DFT results

Q: What does r²SCAN give for LiAgCu2I4 (I-42m)?
A: The bulk elastic modulus is 29 GPa.

Task: estimate the HSE result for Al3As2Ga3P4 (P3m1).
Answer: calculated Eg 2.10 eV

Q: What does r²SCAN give for YZn4Zr (Pmmm) (remark: metallic, and in good metals electrons carry most of the heat)?
A: The B/G is 1.61, the compressional wave velocity is 5.02 km/s, the shear sound velocity is 2.93 km/s, the average speed of sound is 3.25 km/s, the Debye temperature is 367 K and the κ_min is 0.87 W/m-K.

Q: What does PBEsol+D3(BJ) give for H2Hg2O3 (P-3m1) (lattice fixed to that of H2Cd2O3)?
A: The calculated Eg is 0.00 eV.

Q: What does r2SCAN+U give for BiCoO5V (P-1)?
A: The distance to the convex hull is 0.0 meV/atom, the density is 6.07 g/cc and the spin-orbit-corrected formation energy per atom is -1.807 eV/atom.

Task: estimate the HSE06+SOC result for p-type transport in Hg3MgTe4 (I-42m).
Answer: thermopower at 900 K for a doping level of 1e+18 cm⁻³ 79 μV K⁻¹, thermopower at 900 K for a doping level of 1e+19 cm⁻³ 396 μV K⁻¹, thermopower at 900 K for a doping level of 1e+20 cm⁻³ 221 μV K⁻¹ and thermopower at 900 K for a doping level of 1e+21 cm⁻³ 86 μV K⁻¹

Task: estimate the r²SCAN result for CdCuGaS3 (Cm).
Answer: volume per atom 20.7 Å^3/atom

Task: estimate the r2SCAN with HSE06 band edges result for crystalline NbZrN2 on amorphous ZrO2 with 4.5 O/nm² between them (remark: a learned potential made the glass; doubtful).
Answer: hole barrier height 3.514 eV

Q: What does r2SCAN+rVV10 give for Cl6RbRu (Cccm)?
A: The electron density-of-states effective mass is 5.3 m_0, the effective density of states at the conduction band edge at 300 K is 3e+20 cm⁻³, the energy offset of the next same-spin conduction band is 0.00 eV, the effective hole mass is 3.2 m_0, the density-of-states mass md* for holes is 7.2 m_0 and the effective valence band density of states (300 K) is 4.8e+20 cm⁻³.

Q: What does r2SCAN+rVV10 give for Ba6AgI5 (C2/m)?
A: The Ag-site Vzz is -2.08 ×10²¹ V/m² and the EFG asymmetry parameter η at the Ag site is 0.30.

Q: What does mBEEF give for the (010) surface of AgGaSTe (Cc) (12.7 Å film)?
A: The calculated Eg is 1.62 eV.

Q: What does PBEsol+SOC give for GeSb3Zr5 (P6_3/mcm)?
A: The plasma energy ħω_p is 2.5 eV, the ⟨v_F²⟩^(1/2) is 0.31 ×10⁶ m/s, the density of states at the Fermi level for both spins is 0.51 per eV per atom, the λe-ph is 0.37, the λtr is 0.37 and the energy below which phonons contribute 50% of the transport coupling constant λtr is 18 meV.

Q: What does r2SCAN+rVV10 give for a-Hf0.89Si0.06Ta0.05O2.025 (remark: a learned potential made the glass)?
A: The Cahill-Pohl lower limit to the thermal conductivity at 300 K is 0.90 W/m-K, the Cahill–Pohl κ_min in the high-temperature limit is 0.99 W/m-K, the compressional wave velocity is 4.65 km/s and the transverse sound velocity vt is 2.41 km/s.

Task: estimate the r²SCAN result for Ag2Au8Si (Imm2).
Answer: 4d-projected local density of states at the Fermi level per eV per silver atom 0.032, 5d-projected local density of states at the Fermi level per eV per gold atom 0.061 and 3p-projected local density of states at the Fermi level per eV per silicon atom 0.33

Q: What does r2SCAN+rVV10 give for AuO4S (Pbca)?
A: The S-site Vzz is -4.35 ×10²¹ V/m², the EFG asymmetry parameter η at the S site is 0.65, the unsigned quadrupole coupling constant (QCC) of S is 7.30 MHz and the highest-frequency S NQR line is 3.90 MHz.

Q: What does r2SCAN+rVV10 give for Br6CsLaSr (P-31c)?
A: The avg. Bader vol. (Cs) is 40.8 Å^3, the avg. Bader vol. (Sr) is 19.6 Å^3, the avg. Bader vol. (La) is 21.9 Å^3 and the avg. Bader vol. (Br) is 46.1 Å^3.

Task: estimate the GGA-PBEsol result for LaZn2GeN (Cmcm).
Answer: volume per atom 16.5 Å^3/atom

Q: What does r²SCAN give for Ge2Rh3Zr (P6_3/mmc)?
A: The CIE L* is 72, the a* is 1, the b* (CIELAB color) is -4 and the chroma C* is 4.

Q: What does GW (G0W0 from r2SCAN) give for CaMn(SeO4)2 (I-4m2)?
A: The calculated smallest direct band-gap energy Eg,dir is 5.98 eV, the calculated band-gap energy (incl. SOC) is 5.97 eV, the renormalisation factor Z at the valence-band maximum is 0.75 and the quasiparticle renormalization factor Z at the CBM is 0.82.

Task: estimate the r²SCAN result for CrNpO6Y (P-31c).
Answer: formation energy per atom -3.13 eV/atom

Q: What does r²SCAN give for Y2PtAl8 (P4/mmm)?
A: The elastic shear modulus is 69.4 GPa, the Young's modulus of elasticity is 167 GPa, the lateral contraction ratio ν is 0.20, the density is 4.78 g/cc, the hydrostatic bulk modulus is 93.6 GPa and the universal anisotropy is 0.08.

Task: estimate the EAM (force field) result for Ag2Au9Pd (C2/m).
Answer: volume per atom 16.7 Å^3/atom

Q: What does r²SCAN give for In3Ga (Cmcm)?
A: The density of states at the Fermi energy is 0.44 per eV per atom.

Q: What does r²SCAN give for tetragonal spinel LiNbO4Zn?
A: The electronic dielectric constant is 4.22, the ε_ionic is 12.0, the refraction index is 2.05, the birefringence is 0.045, the sub-bandgap reflectance is 0.119 and the electronic contribution to the polarizability is 9.52 Å³ per formula unit.